Simulation summary

At the r2SCAN level, SrRu2AsP (I4mm) shows an interband ε_2 at 3 eV of 12 and an interband ε_2 at 5 eV of 7.7.
At the r2SCAN level, Ru₅TaY₂Si₂ (P4/mbm) shows an interband ε_2 at 3 eV of 21 and an interband ε_2 at 5 eV of 14.
At the r2SCAN level, Zr₄C₂Se (R3̄m) shows an interband ε_2 at 0.5 eV of 4.5, an interband ε_2 at 0.75 eV of 35, an interband ε_2 at 1 eV of 33, an interband ε_2 at 1.25 eV of 31, an interband ε_2 at 1.5 eV of 24 and an interband ε_2 at 2 eV of 13.
At the r2SCAN level, AuRuBaP (P4/nmm) shows an interband ε_2 at 3 eV of 10 and an interband ε_2 at 5 eV of 6.7.
According to r2SCAN, Pt₃IrMg₄ (P4/mmm) has an interband ε_2 at 0.5 eV of 96, an interband ε_2 at 0.75 eV of 56, an interband ε_2 at 1 eV of 42, an interband ε_2 at 1.25 eV of 32, an interband ε_2 at 1.5 eV of 23 and an interband ε_2 at 2 eV of 15.
According to r2SCAN, PtPd₄CrP (P4/mmm) has an interband ε_2 at 0.5 eV of 56, an interband ε_2 at 0.75 eV of 42, an interband ε_2 at 1 eV of 30, an interband ε_2 at 1.25 eV of 27, an interband ε_2 at 1.5 eV of 28 and an interband ε_2 at 2 eV of 28.
According to r2SCAN, Pd₂Fe (Immm) has an interband ε_2 at 3 eV of 14 and an interband ε_2 at 5 eV of 5.4.
At the r2SCAN level, Sn₂CuMgP₄ (I4̄) shows an interband ε_2 at 3 eV of 7.3 and an interband ε_2 at 5 eV of 12.
At the r2SCAN level, AuRh₂La₄ (I4̄2d) shows an interband ε_2 at 0.5 eV of 71, an interband ε_2 at 0.75 eV of 50, an interband ε_2 at 1 eV of 43, an interband ε_2 at 1.25 eV of 30, an interband ε_2 at 1.5 eV of 23 and an interband ε_2 at 2 eV of 19.
At the r2SCAN level, Ti2CoB2 (P4/mbm) shows an interband ε_2 at 0.5 eV of 50, an interband ε_2 at 0.75 eV of 30, an interband ε_2 at 1 eV of 23, an interband ε_2 at 1.25 eV of 23, an interband ε_2 at 1.5 eV of 21 and an interband ε_2 at 2 eV of 21.
According to r2SCAN, Zn₃Au₂CuHf₂Sc (Amm2) has an interband ε_2 at 3 eV of 11 and an interband ε_2 at 5 eV of 9.3.
At the r2SCAN level, InAuBa₂ (P4/mmm) shows an interband ε_2 at 0.5 eV of 43, an interband ε_2 at 0.75 eV of 59, an interband ε_2 at 1 eV of 33, an interband ε_2 at 1.25 eV of 18, an interband ε_2 at 1.5 eV of 12 and an interband ε_2 at 2 eV of 5.9.
According to r2SCAN, AgAu3Zn8 (Fmmm) has an interband ε_2 at 3 eV of 9.4 and an interband ε_2 at 5 eV of 4.2.
At the r2SCAN level, CdAuSb (F4̄3m) shows an interband ε_2 at 3 eV of 18 and an interband ε_2 at 5 eV of 5.8.
At the r2SCAN level, RhYCaGe₂ (C2/m) shows an interband ε_2 at 0.5 eV of 25, an interband ε_2 at 0.75 eV of 23, an interband ε_2 at 1 eV of 22, an interband ε_2 at 1.25 eV of 20, an interband ε_2 at 1.5 eV of 18 and an interband ε_2 at 2 eV of 16.
At the r2SCAN level, Ti3Ir2Au (P4/mmm) shows an interband ε_2 at 3 eV of 19 and an interband ε_2 at 5 eV of 13.